1. orthorhombic Ru₃Rh (Amm2), (100) face: r2SCAN adsorption energy of F by r2SCAN -0.40 eV
2. amorphous Si48Sr40Ta12 oxynitride with 14% N: a learned potential density 4.110 g/cm³, number density 66.736 atoms/nm³, mean coordination of the cations 5.354
3. tetragonal Ta₅MnFe₄ (P4/mmm): r2SCAN permittivity at 633 nm (ε1) 11, permittivity at 633 nm (ε2) 27
4. rhombohedral ThCo (R3̄m): r²SCAN+rVV10 shear modulus 17 GPa, Young's modulus 46 GPa
5. trigonal CaAl₂Si₂ (P3̄m1), conduction-band electrons: r²SCAN + SOC (remark: The undoped crystal's own electrons and holes change the coefficient by 10 μV/K or more up to 10²⁰ per cm³ at 300 K, up to 10²⁰ at 600 K and up to 10²¹ at 900 K, and the second set's often at heavier doping and lower temperature too. Those values hang on the overlap, and on giving electrons and holes the same relaxation time. r2SCAN can close a real gap. HSE06 gives these bands no gap) Seebeck coefficient at 600 K (doping 1e+18 per cm³) -35 μV/K, Seebeck coefficient at 600 K (doping 1e+19 per cm³) -36 μV/K, Seebeck coefficient at 600 K (doping 1e+20 per cm³) -44 μV/K, Seebeck coefficient at 600 K (doping 1e+21 per cm³) -52 μV/K
6. orthorhombic Cu₂CdSiTe₂Se₂ (Fmm2): phonons at Γ and the response to a field (r²SCAN+rVV10) static permittivity, as AMSET was given it 12.2, polar phonon's effective energy 20 meV
7. tetragonal SmIrSi₃ (I4mm): r2SCAN states at the Fermi level per eV per atom of its element (Sm 5d) 0.25, states at the Fermi level per eV per atom of its element (Ir 5d) 0.24, states at the Fermi level per eV per atom of its element (Si 3p) 0.20
8. Ca2MgZn9 (R-3m): r2SCAN quadrupole coupling size (Mg) 0.815 MHz, highest NQR line (Mg) 0.245 MHz
9. Zr2MoAg (P4/mmm): r2SCAN density of states within about 0.2 eV of the Fermi level 0.815 states/eV per atom, mean Fermi velocity 3.972 10⁵ m/s
10. Fe2P-type Pt2Ge (P-62m): r2SCAN formation energy -0.36 eV per atom
11. monoclinic Sn₂OF₂ (C2/m), p-type transport: HSE06 + SOC Seebeck coefficient at 900 K (doping 1e+18 per cm³) 734 μV/K, Seebeck coefficient at 900 K (doping 1e+19 per cm³) 535 μV/K, Seebeck coefficient at 900 K (doping 1e+20 per cm³) 338 μV/K, Seebeck coefficient at 900 K (doping 1e+21 per cm³) 148 μV/K
12. amorphous Si90Y10 oxynitride with 63% N: r²SCAN+rVV10 (remark: a learned potential made the glass) harmonic heat capacity (500 K) 0.867 J/(g K), harmonic heat capacity (600 K) 0.927 J/(g K)
13. Fm3̄m MgSe(100) covered by Fm3̄m LiF(100), coincidence cell 2: r²SCAN+rVV10 work of separation 0.262 J/m², shortest distance across 2.14 Å, interface dipole -2.02 eV
14. I4₁md NbP(001) covered by P2₁/m Ir₄Si₅(001): r²SCAN+rVV10 shortest distance across 2.32 Å
15. cubic TlZnF₃ (Pm3̄m): PBEsol shear modulus (Hill average) 31.70 GPa, Young's modulus (Hill average) 84.49 GPa, elastic constant C11 124.0 GPa, elastic constant C12 64.20 GPa, elastic constant C44 32.96 GPa
16. tetragonal thallium gallium telluride (I4/mcm): r²SCAN+rVV10 nearest neighbours (Ga–Te) 2.65 Å, nearest neighbours (Tl–Tl) 3.42 Å